DFT-r2SCAN gives La2YAu3 (Cmmm) a mean Bader basin volume (La) of 22.7 Å³, a mean Bader basin volume (Y) of 15.7 Å³ and a mean Bader basin volume (Au) of 30.6 Å³.

DFT-r2SCAN gives CuRh2V (Pmmn, No. 59) a bulk modulus of 244 GPa.

r2SCAN+rVV10 shifted to the HSE06 gap predicts that PtTeBr2 (P-1, No. 2) has a calculated onset above band gap of 0.40 eV, an onset of direct absorption at 10 per μm of 2.00 eV, a direct absorption at 589 nm of 19 per μm and an efficiency of an ideal solar cell 0.5 μm thick by direct absorption of 21.0 %.

DFT-r2SCAN gives KCuF5 (Imma) a volume of 15.1 Å³/atom.

DFT-r2SCAN gives Mg7Sr6H26 (C2/m, No. 12) an energy above hull of 3 meV/atom, a cohesive energy of 2.61 eV/atom and a density of 2.60 g/cm³.

DFT-HSE06 predicts that a neutral Ga vacancy defect (site 6 of 6) in AlGa6As6Sb (R3m, No. 160) (42-atom simulation cell, with respect to the elemental phases) (remark: doubtful: it includes the strain energy of another functional's geometry) has a formation energy of 2.64 eV.

optB88-vdW predicts that AlRbSe2 (I4/mcm, No. 140) has a formation energy of -1.32 eV/atom.

r2SCAN+rVV10 predicts that a-Al2O3-HfO2 (molar ratio 55:45) (remark: a learned potential made the glass) has a mean Born charge (Al) of 2.88 e, a mean Born charge (Hf) of 4.60 e and a mean Born charge (O) of -2.06 e.

DFT-r2SCAN predicts that Sn4Pt3IrBa2 (P-4m2, No. 115) has a colour CIELAB (L*) of 79, a colour CIELAB (a*) of 2, a colour CIELAB (b*) of 11 and a colour CIELAB (C*) of 11.

DFT-HSE06 gives NbCsTeO6 (Imma, No. 74) a net magnetic moment of 0.00 μB/atom.

DFT-r2SCAN predicts that an In4CuEu(001) slab (Cmcm, No. 63) (terminated by half a layer of In, with In and EuCuIn beneath) has a surface energy of 0.86 J/m2.

DFT-r2SCAN gives Cr2Se3 (C2/m, No. 12) an elastic constant (C11) of 116 GPa, an elastic constant (C12) of 42.1 GPa, an elastic constant (C13) of 36.8 GPa, an elastic constant (C22) of 135 GPa, an elastic constant (C23) of 50.1 GPa and an elastic constant (C33) of 146 GPa.

DFT-HSE06 gives Ca3MnN4 (Pnma) a calculated band gap of 0.84 eV.

DFT-r2SCAN predicts that HoHO (F-43m, No. 216) has a mean Bader basin volume (Ho) of 13.4 Å³, a mean Bader basin volume (O) of 14.3 Å³ and a mean Bader basin volume (H) of 8.1 Å³.

DFT-r2SCAN predicts that a neutral N vacancy in Li4MgZr3N6 (Cm) has a change of the net moment by a vacancy of 0.00 μB.

DFT-r2SCAN predicts that Pd7CuAu4 (P-1) has a mean Bader basin volume (Pd) of 15.2 Å³, a mean Bader basin volume (Cu) of 11.7 Å³ and a mean Bader basin volume (Au) of 17.1 Å³.

r2SCAN+U+rVV10 gives CsCdVCl6 (C2) a mean electron effective mass of 21.00 m_e.

r2SCAN+rVV10 predicts that C12H12N2S2 (P21/c, No. 14) has a mean Bader charge (C) of 0.12 e, a mean Bader charge (H) of 0.08 e, a mean Bader charge (N) of -1.29 e and a mean Bader charge (S) of 0.12 e.

r2SCAN+rVV10 predicts that C6H2F4 (P21/c, No. 14) has a distance to the next valence band of 0.00 eV.

r2SCAN+rVV10 predicts that AuSbTe4 (C2/m, No. 12) has a shear modulus of 14.7 GPa, a Young's modulus of 38.1 GPa, a Poisson ratio of 0.30, a density of 7.46 g/cm³, a hydrostatic bulk modulus of 27.1 GPa and a universal anisotropy index of 1.2.

r2SCAN+rVV10 predicts that AlO4N (Pcca, No. 54) has a calculated least direct gap of 3.90 eV.

DFT-r2SCAN gives PdAg4F5 (I4/m, No. 87) a log moment slope with log volume of -0.74 and a hydrostatic bulk modulus of 54.6 GPa.

DFT-r2SCAN gives Cu2Pd2Nb (C2/m, No. 12) a mean Bader charge (Nb) of 1.39 e, a mean Bader charge (Pd) of -0.59 e and a mean Bader charge (Cu) of -0.10 e.

r2SCAN+U+rVV10 predicts that FeSeCl7 (P1) has a mean Bader charge (Fe) of 1.61 e, a mean Bader charge (Se) of 1.35 e and a mean Bader charge (Cl) of -0.42 e.